La<sub>4</sub>ScZn<sub>5</sub> intermetallic [P4/mmm] | DFT (r2SCAN) | DOS at the Fermi level: 0.98 per eV per atom
BaSrNi<sub>3</sub> intermetallic [P3m1] | r2SCAN+rVV10 | resistivity × MFP, worst axis: 42.2 ×10⁻¹⁶ Ω m² | current spin polarisation P: -4 %
Y<sub>2</sub>MnSbO<sub>7</sub> [Imma] | r2SCAN+U shifted to the HSE06 gap | refractive index n (λ → ∞): 2.01 | optical permittivity ε<sub>opt</sub>: 4.06 | RI at 589 nm: 2.08 | birefringence in the long-wavelength limit: 0.126 | double refraction for 589 nm light: 0.140 | lowest photon energy with direct absorption coefficient α<sub>dir</sub> ≥ 1 μm⁻¹: 2.53 eV
Sb<sub>8</sub>Se<sub>9</sub>S<sub>3</sub> [P-1] | r2SCAN and r2SCAN+rVV10 | optical permittivity ε<sub>opt</sub>: 13.5 | ionic permittivity: 51.0 | refractive index n: 3.68 | optical anisotropy Δn: 0.978 | R (below E<sub>g</sub>): 0.328 | high-frequency polarizability α<sub>∞</sub>: 105 Å³ per formula unit
MoAs<sub>2</sub>S [C2/m] | DFT (r2SCAN) | spectral width of the indefinite-permittivity range: 0.29 eV | mean interband ε″ (800–2500 nm): 14
Ni<sub>72</sub>Pt<sub>28</sub> amorphous alloy | DFT (r2SCAN) (remark: a learned potential made the glass) | mass density (ρ): 13.084 g cm⁻³ | average atomic coordination: 12.1 | average bond distance: 2.565 Å | formation energy per atom: 0.044 eV atom⁻¹
PbB4O7 [Pmn21], interstitial Pb | r2SCAN with HSE06 band edges (remark: further charges may be stable) | ZPL position for hole capture by a center of charge +1: 3.59 eV | lattice relaxation energy for hole capture by the +1 charge state: 0.87 eV | average phonon energy ⟨ħω⟩ for hole trapping at a defect of charge +1: 75 meV | E<sub>em</sub> (radiative h⁺ capture, initial charge +1): 2.71 eV | emission bandwidth at 300 K for hole capture by a center of charge +1: 0.64 eV
Co<sub>4</sub>ZnSi<sub>3</sub> (cobalt zinc silicide) [R3] | DFT (r2SCAN) | net magnetization: 0.3 Bohr magnetons per atom
Nb2SiS10 [P21212] | r2SCAN+rVV10 | cell volume per atom: 25 Å³ per atom
Nb<sub>3</sub>SBr<sub>7</sub> [P3m1], Se<sub>Br</sub>, 3d site at (0.83, 0.17, 0.73) | r2SCAN+rVV10 with HSE06 band edges | ZPL position for hole capture by a center of charge -1: 0.97 eV | lattice relaxation energy for hole capture by the -1 charge state: 0.21 eV | average phonon energy ⟨ħω⟩ for hole trapping at a defect of charge -1: 30 meV | lower-bound estimate of the Huang–Rhys parameter S for hole trapping in charge state -1: 7.0 | crossing-point barrier for nonradiative multiphonon hole capture by the center in charge state -1: 0.67 eV | E<sub>em</sub> (radiative h⁺ capture, initial charge -1): 0.76 eV
Cd<sub>2</sub>SnSiAs<sub>4</sub> [I-4] | hybrid DFT (HSE06) | smallest HSE06 direct gap between the first and second conduction bands near the band edge (up to 5 eV): 0.97 eV
W<sub>4</sub>Rh<sub>5</sub>Zn intermetallic [P4/mmm] | DFT (r2SCAN) | W 5d PDOS per atom integrated over occupied states: 4.8 | normalized first moment of the occupied W 5d projected density of states about E<sub>F</sub>: -3.02 eV | Rh 4d PDOS per atom integrated over occupied states: 8.2 | normalized first moment of the occupied Rh 4d projected density of states about E<sub>F</sub>: -3.15 eV | Zn 3d PDOS per atom integrated over occupied states: 10 | normalized first moment of the occupied Zn 3d projected density of states about E<sub>F</sub>: -7.10 eV
Bi<sub>4</sub>Se<sub>3</sub> (bismuth selenide) [R-3m] | r2SCAN+D4 | formation enthalpy: -0.3 eV atom⁻¹
La<sub>10</sub>Sn<sub>3</sub>Te<sub>3</sub> (lanthanum tin telluride) [P-62m] | DFT (r2SCAN) | log-log slope of magnetic moment versus volume: 1.13 | bulk modulus (K): 52.9 GPa
1T-palladium diselenide, under an applied pressure of 15 GPa | DFT (PBEsol) | lowest optical-branch frequency at the BZ center (negative for an imaginary mode): 124.0 cm⁻¹
La<sub>2</sub>Zn<sub>2</sub>O<sub>5</sub> (lanthanum zinc oxide) [Pnma], Zr<sub>La</sub> | r2SCAN with HSE06 band edges | E(+/−) - E<sub>VBM</sub>: 2.78 eV | E<sub>CBM</sub> - E(+/−): 0.62 eV